Simulation summary

## InNiPt2 (space group I4/mmm)
r²SCAN results
plasma frequency: 5.69 eV
root-mean-square Fermi velocity: 6.00 ×10⁵ m/s
bulk resistivity × electron mean free path: 11.0 ×10⁻¹⁶ Ω m²
plasma frequency along the direction where it is lowest: 5.26 eV
maximum Drude plasma frequency: 6.46 eV
product of bulk resistivity and mean free path (ρ_0λ) along the optimal axis: 9.70 ×10⁻¹⁶ Ω m²

## Ag3ZnIn2 (space group C2/c)
r²SCAN results
plasma frequency: 5.88 eV
root-mean-square Fermi velocity: 9.82 ×10⁵ m/s
bulk resistivity × electron mean free path: 14.9 ×10⁻¹⁶ Ω m²
plasma frequency along the direction where it is lowest: 5.46 eV
maximum Drude plasma frequency: 6.17 eV
product of bulk resistivity and mean free path (ρ_0λ) along the optimal axis: 13.9 ×10⁻¹⁶ Ω m²

## Pd6ZrMg (space group P4/mmm)
r²SCAN results
plasma frequency: 4.37 eV
root-mean-square Fermi velocity: 4.22 ×10⁵ m/s
bulk resistivity × electron mean free path: 12.5 ×10⁻¹⁶ Ω m²
plasma frequency along the direction where it is lowest: 3.60 eV
maximum Drude plasma frequency: 4.71 eV
product of bulk resistivity and mean free path (ρ_0λ) along the optimal axis: 11.5 ×10⁻¹⁶ Ω m²

## Ti2TcRu (space group Fm-3m)
r²SCAN results
plasma frequency: 6.27 eV
root-mean-square Fermi velocity: 5.80 ×10⁵ m/s
bulk resistivity × electron mean free path: 8.33 ×10⁻¹⁶ Ω m²

## TaHf4N4 (space group I4/m)
r²SCAN results
plasma frequency: 3.71 eV
root-mean-square Fermi velocity: 5.00 ×10⁵ m/s
bulk resistivity × electron mean free path: 19.9 ×10⁻¹⁶ Ω m²
plasma frequency along the direction where it is lowest: 2.90 eV
maximum Drude plasma frequency: 4.05 eV
product of bulk resistivity and mean free path (ρ_0λ) along the optimal axis: 16.6 ×10⁻¹⁶ Ω m²

## Nb3TiBa4O12 (space group Im-3m)
r²SCAN+U results
plasma frequency: 4.03 eV
root-mean-square Fermi velocity: 5.86 ×10⁵ m/s
bulk resistivity × electron mean free path: 17.8 ×10⁻¹⁶ Ω m²

## Pt4Ni3Nb (space group I4/mmm)
r²SCAN results
plasma frequency: 2.91 eV
root-mean-square Fermi velocity: 2.67 ×10⁵ m/s
bulk resistivity × electron mean free path: 17.3 ×10⁻¹⁶ Ω m²
plasma frequency along the direction where it is lowest: 2.45 eV
maximum Drude plasma frequency: 3.11 eV
product of bulk resistivity and mean free path (ρ_0λ) along the optimal axis: 15.4 ×10⁻¹⁶ Ω m²

## MnPt3Al (space group C2/c)
r²SCAN results
plasma frequency: 3.92 eV
root-mean-square Fermi velocity: 5.16 ×10⁵ m/s
bulk resistivity × electron mean free path: 17.3 ×10⁻¹⁶ Ω m²
plasma frequency along the direction where it is lowest: 3.56 eV
maximum Drude plasma frequency: 4.35 eV
product of bulk resistivity and mean free path (ρ_0λ) along the optimal axis: 14.1 ×10⁻¹⁶ Ω m²

## Ga2Rh3Mg2 (space group C2/m)
r²SCAN results
plasma frequency: 4.84 eV
root-mean-square Fermi velocity: 5.85 ×10⁵ m/s
bulk resistivity × electron mean free path: 12.9 ×10⁻¹⁶ Ω m²
plasma frequency along the direction where it is lowest: 4.05 eV
maximum Drude plasma frequency: 5.21 eV
product of bulk resistivity and mean free path (ρ_0λ) along the optimal axis: 11.3 ×10⁻¹⁶ Ω m²

## La8Sn5Te (space group I-4)
r²SCAN results
plasma frequency: 1.39 eV
root-mean-square Fermi velocity: 1.97 ×10⁵ m/s
bulk resistivity × electron mean free path: 54.0 ×10⁻¹⁶ Ω m²
plasma frequency along the direction where it is lowest: 1.36 eV
maximum Drude plasma frequency: 1.45 eV
product of bulk resistivity and mean free path (ρ_0λ) along the optimal axis: 49.9 ×10⁻¹⁶ Ω m²

## GaMg2Ba (space group Cmcm)
r²SCAN results
plasma frequency: 3.16 eV
root-mean-square Fermi velocity: 4.45 ×10⁵ m/s
bulk resistivity × electron mean free path: 23.3 ×10⁻¹⁶ Ω m²
plasma frequency along the direction where it is lowest: 2.83 eV
maximum Drude plasma frequency: 3.64 eV
product of bulk resistivity and mean free path (ρ_0λ) along the optimal axis: 18.8 ×10⁻¹⁶ Ω m²

## VTi7N8 (space group Fm-3m)
r²SCAN results
plasma frequency: 4.90 eV
root-mean-square Fermi velocity: 5.01 ×10⁵ m/s
bulk resistivity × electron mean free path: 10.9 ×10⁻¹⁶ Ω m²
current spin polarization: -50 %